When AuAlTiSe4 (I-4) is calculated with optB88-vdW, the volume of the unit cell is 365.4 Å³ and the number of atoms in the cell is 14.
When Tl4ZrO4 (P4_2/m) is calculated with r²SCAN+rVV10, the volume of the unit cell is 361.1 Å³, the number of atoms in the cell is 18 and the volume per atom is 20.06 Å³.
We ran PBEsol on La4IrCu2Si3HCl (P3m1) and found that its volume of the unit cell (Z = 1) is 244.4 Å³ and its volume per atom is 20.37 Å³.
We ran PBEsol on YRhSi (P4/nmm) and found that its volume of the unit cell (6 atoms) is 109.8 Å³ and its volume per atom is 18.29 Å³.
We ran r2SCAN on Y2TiPt3Ge4 (P-4m2) and found that its volume of the unit cell (Z = 1) is 185.8 Å³ and its volume per atom is 18.58 Å³.
We ran r2SCAN on Ce3Cu3Sb4 (I-43d) and found that its volume of the unit cell is 943.2 Å³ and its number of atoms in the cell is 40.
We ran GFN1-xTB (tight binding) on SnSi7 (Fmm2) and found that its volume of the unit cell (32 atoms) is 733.2 Å³.
We ran r²SCAN+rVV10 on BaCl2 (P-62m) and found that its volume of the unit cell is 259.0 Å³ and its number of atoms in the cell is 9.
We ran PET-MAD-S 1.6 (machine-learned potential) on Y10CdAg (I4/mmm) and found that its volume of the unit cell is 733.4 Å³ and its number of atoms in the cell is 24.
When NbAlW2Ru4Co8 (I4mm) is calculated with r2SCAN, the volume of the unit cell is 393.3 Å³ and the number of formula units Z is 2.
We ran mBEEF on Mg3Ir2Cu (Cmmm) and found that its volume of the unit cell (Z = 2) is 174.4 Å³ and its volume per atom is 14.53 Å³.
When Sm2Tc2O7 (Fd-3m) is calculated with r2SCAN, the volume of the unit cell is 1112 Å³ and the number of atoms in the cell is 88.